Calculated properties

- La₂OBr₃ [C2/m, #12]: r2SCAN+rVV10 nearest-neighbour La–O distance 2.39 Å, nearest-neighbour La–Br distance 3.00 Å
- Lu(CH₃ON)₂(HCO₂)₃ [C2, #5]: DFT (r2SCAN) nearest-neighbour N–H distance 1.01 Å, nearest-neighbour H–C distance 1.09 Å, nearest-neighbour C–O distance 1.24 Å, nearest-neighbour Lu–O distance 2.26 Å
- Sr₂Au₂Bi [P4/mbm, #127]: r2SCAN+rVV10 Au–Au nearest-neighbor distance 2.77 Å, nearest-neighbour Sr–Au distance 3.13 Å, nearest-neighbour Au–Bi distance 3.33 Å
- RbAgPuCl5 [C2/c]: r2SCAN+rVV10 nearest-neighbour Ag–Cl distance 2.57 Å, nearest-neighbour Pu–Cl distance 2.70 Å, nearest-neighbour Rb–Cl distance 3.21 Å
- LaPdPt₂ [R-3m, #166]: DFT (r2SCAN) Pt–Pt nearest-neighbor distance 2.70 Å, nearest-neighbour Pd–Pt distance 2.75 Å, nearest-neighbour La–Pt distance 3.09 Å, nearest-neighbour La–Pd distance 3.14 Å
- Ce2NbReN6 [P21/c]: DFT (r2SCAN) nearest-neighbour Re–N distance 1.99 Å, nearest-neighbour Nb–N distance 2.06 Å, nearest-neighbour Ce–N distance 2.37 Å
- Pd₃InAl₂ [P4/mmm, #123]: DFT (r2SCAN) nearest-neighbour Pd–Al distance 2.60 Å, nearest-neighbour Pd–In distance 2.89 Å
- La₆Ag₅Sn [Immm, #71]: DFT (r2SCAN) nearest-neighbour La–Ag distance 3.28 Å, nearest-neighbour La–Sn distance 3.35 Å
- SnP₂Se₆ [R3, #146]: r2SCAN+rVV10 nearest-neighbour P–Se distance 2.19 Å, nearest-neighbour Sn–Se distance 2.73 Å
- BaCuP [P-6m2, #187]: DFT (r2SCAN) nearest-neighbour Cu–P distance 2.41 Å, nearest-neighbour Ba–Cu distance 3.34 Å
- C12H18O2S [C2]: r2SCAN+rVV10 nearest-neighbour H–O distance 0.98 Å, nearest-neighbour C–H distance 1.08 Å, C–C nearest-neighbor distance 1.39 Å, nearest-neighbour O–S distance 1.52 Å
- Ti₃VGa₂ [Cmmm, #65]: DFT (r2SCAN) nearest-neighbour Ti–Ga distance 2.66 Å, nearest-neighbour Ti–V distance 2.72 Å
- Mg2CrB6 [Pbam]: DFT (r2SCAN) B–B nearest-neighbor distance 1.72 Å, nearest-neighbour Cr–B distance 2.24 Å, nearest-neighbour Mg–B distance 2.42 Å
- Na4CaSi2Se6 [C2]: DFT (r2SCAN) nearest-neighbour Si–Se distance 2.28 Å, nearest-neighbour Na–Se distance 2.93 Å, nearest-neighbour Ca–Se distance 2.96 Å
- Y₂Ir₃CuGe₄ [P-4m2, #115]: DFT (r2SCAN) nearest-neighbour Ir–Ge distance 2.41 Å, nearest-neighbour Cu–Ge distance 2.48 Å, nearest-neighbour Y–Ir distance 3.19 Å
- Sr₂YTcO₆ [P2₁/c, #14]: DFT (r2SCAN) nearest-neighbour Tc–O distance 1.94 Å, nearest-neighbour Y–O distance 2.20 Å, nearest-neighbour Sr–O distance 2.54 Å
- Pd₁₄AgAu [Amm2, #38]: DFT (r2SCAN) nearest-neighbour Ag–Au distance 2.77 Å, Pd–Pd nearest-neighbor distance 2.77 Å
- La₄Ir₂I₃ [P-3m1, #164]: r2SCAN+rVV10 nearest-neighbour La–Ir distance 2.85 Å, nearest-neighbour La–I distance 3.31 Å
- C₁₄H₁₂Br₄ [P-1, #2]: r2SCAN+rVV10 nearest-neighbour C–H distance 1.08 Å, C–C nearest-neighbor distance 1.38 Å, nearest-neighbour C–Br distance 2.00 Å
- AgCrZrS₄ [P2/m, #10]: DFT (r2SCAN) nearest-neighbour Cr–S distance 2.44 Å, nearest-neighbour Zr–S distance 2.54 Å, nearest-neighbour Ag–S distance 2.59 Å
- Ag₉Ge₂O₈(NO₃) [P1, #1]: DFT (r2SCAN) nearest-neighbour N–O distance 1.25 Å, nearest-neighbour Ge–O distance 1.76 Å, nearest-neighbour Ag–O distance 2.12 Å
- BaZnPb [P6₃/mmc, #194]: DFT (r2SCAN) nearest-neighbour Zn–Pb distance 2.77 Å, nearest-neighbour Ba–Zn distance 3.72 Å
- LaAcCuO₄ [I4mm, #107]: r2SCAN+U nearest-neighbour Cu–O distance 1.91 Å, nearest-neighbour La–O distance 2.36 Å, nearest-neighbour Ac–O distance 2.44 Å
- LiLa₂HfS₅ [Cmc2₁, #36]: DFT (r2SCAN) nearest-neighbour Li–S distance 2.29 Å, nearest-neighbour Hf–S distance 2.42 Å, nearest-neighbour La–S distance 2.89 Å
- Sr2Au15Sn2 [R-3m]: DFT (r2SCAN) Au–Au nearest-neighbor distance 2.80 Å, Sn–Sn nearest-neighbor distance 2.82 Å, nearest-neighbour Sr–Au distance 3.32 Å
- C₁₂H₁₆K₂N₁₂O₁₆Zn [C2/m, #12]: r2SCAN+rVV10 nearest-neighbour O–H distance 0.98 Å, nearest-neighbour N–H distance 1.03 Å, nearest-neighbour C–O distance 1.22 Å, nearest-neighbour C–N distance 1.35 Å, nearest-neighbour Zn–O distance 2.13 Å, nearest-neighbour K–O distance 2.77 Å
- CsK₂AuO [P4/mmm, #123]: r2SCAN+rVV10 nearest-neighbour K–O distance 2.60 Å, nearest-neighbour Cs–O distance 2.87 Å, nearest-neighbour Cs–Au distance 3.68 Å
- FrPt₂S₃ [R-3m, #166]: r2SCAN+rVV10 nearest-neighbour Pt–S distance 2.34 Å, nearest-neighbour Fr–Pt distance 3.60 Å
- Sc₄PtZnGa₂ [R-3m, #166]: DFT (r2SCAN) nearest-neighbour Sc–Pt distance 2.82 Å, nearest-neighbour Sc–Ga distance 2.83 Å, nearest-neighbour Sc–Zn distance 2.90 Å
- Cs₂PdI₂Br₄ [I4/mmm, #139]: r2SCAN+rVV10 nearest-neighbour Pd–Br distance 2.46 Å, I–I nearest-neighbor distance 2.88 Å, nearest-neighbour Cs–Br distance 3.75 Å
- K₂BaP₂O₇ [R32, #155]: DFT (r2SCAN) nearest-neighbour P–O distance 1.52 Å, nearest-neighbour Ba–O distance 2.68 Å, nearest-neighbour K–O distance 2.70 Å
- C₁₆H₁₆BrNO₅ [P2₁, #4]: r2SCAN+rVV10 nearest-neighbour H–O distance 0.98 Å, nearest-neighbour C–H distance 1.08 Å, nearest-neighbour C–O distance 1.21 Å, nearest-neighbour C–N distance 1.28 Å, C–C nearest-neighbor distance 1.35 Å, nearest-neighbour C–Br distance 1.91 Å